{"compound": "K2AcPuTe4", "space_group": "P2/m", "method": "r2SCAN+rVV10", "distance to the next valence band of its spin [eV]": 0.02}
{"compound": "iron diarsenide", "space_group": "Pnnm", "method": "DFT (r2SCAN)", "rms displacement along one axis at 0 K (Fe) [Å]": 0.035, "rms displacement along one axis at 0 K (As) [Å]": 0.035}